cubic double perovskite Cs2AgCrBr6 / r2SCAN+U+rVV10 / E_above_hull: 3 meV atom⁻¹ / mass density: 4.93 g/cm³
SnGeSi [P3m1], biaxially strained by -1% in the (0001) plane / r2SCAN / softest optical mode frequency at q = 0 (negative if unstable): 47.68 1/cm